Simulation summary

Calculations on 121Sb Mössbauer spectroscopy of monoclinic PdSb4 [P21/c, no. 14] with r2SCAN+rVV10 yield an average isomer shift relative to InSb of -1.94 mm/s.

With DFT-r2SCAN, we obtain for the 121Sb Mössbauer spectrum of BaSb2B4O12 [C2/c] an average isomer shift relative to InSb of 8.93 mm/s.

With r2SCAN+rVV10, we obtain for 121Sb Mössbauer spectroscopy of orthorhombic Ba2CuSb3 [Fmmm, no. 69] an average isomer shift relative to InSb of -0.35 mm/s.

With r2SCAN+rVV10, we obtain for 121Sb Mössbauer spectroscopy of orthorhombic BaCuSbSe3 [Pbam, no. 55] an average isomer shift relative to InSb of -3.72 mm/s.

With r2SCAN+rVV10, we obtain for 121Sb Mössbauer spectroscopy of monoclinic Ba3Pt2Sb4 [C2/m, no. 12] an average isomer shift relative to InSb of 0.32 mm/s.

Calculations on 121Sb Mössbauer spectroscopy of tetragonal ordered Zr0.5Ti0.5GeSb [P4mm, no. 99] with DFT-r2SCAN yield an average isomer shift relative to InSb of 0.12 mm/s.